Computed values

[PBE+U] MgFe4Ag3O8 [C2/m]: unit-cell volume = 369.0 Å³, number of atoms in the cell = 32